DFT results

[r2SCAN] IMoO₆Rb (space group Pna2₁): volume of the conventional unit cell (36 atoms) = 589.3 Å³
[r2SCAN] CuInSn (space group F4̄3m): volume of the conventional unit cell = 255.9 Å³, number of formula units Z = 4, volume per atom = 21.32 Å³
[optB88-vdW] rock salt NY: volume of the conventional unit cell (8 atoms) = 117.3 Å³
[PET-OMat-S (machine-learned potential)] Ge₂SnTe₃ (space group I4/mmm): volume of the conventional unit cell = 349.4 Å³, number of atoms in the cell = 12, volume per atom = 29.12 Å³
[r2SCAN+rVV10] Pr5Pd2Bi (space group I4/mcm): volume of the conventional unit cell (32 atoms) = 923.8 Å³
[PBEsol] HgSTe₃Zn₃ (space group R3m): volume of the conventional unit cell (hexagonal axes, 24 atoms) = 652.8 Å³, volume per atom = 27.20 Å³
[vdW-DF-cx] InSb₃Se₂Te₄ (space group Cm): volume of the conventional unit cell = 614.1 Å³, number of formula units Z = 2, volume per atom = 30.70 Å³
[LDA] TiWN2 (space group Pmm2): volume of the conventional unit cell = 38.14 Å³, number of atoms in the cell = 4
[rigid-ion Morse (force field)] rutile GeO₂: volume of the conventional unit cell = 56.43 Å³, number of formula units Z = 2
[r2SCANh+SOC] Ag₂HgSe₂SiTe₂ (space group Pc): volume of the conventional unit cell = 453.4 Å³, number of formula units Z = 2
[r2SCAN+U+rVV10] BiMnF6 (space group P21/m): volume of the conventional unit cell = 207.7 Å³, number of atoms in the cell = 16
[r2SCAN] Al₂MnRu (space group P4/mmm): volume of the conventional unit cell (4 atoms) = 54.68 Å³